First-principles data

orthorhombic Zn4Ag4Sr3 (Immm) by r²SCAN → mean Sr Bader volume 20.7 Å³, mean Ag Bader volume 28.9 Å³, mean Zn Bader volume 22.1 Å³